HfRh5Zn2 in I4/mmm / r2SCAN / volume: 14 Å³ per atom
Y2Ag5Zn12 in R-3m / r2SCAN / volume: 17 Å³ per atom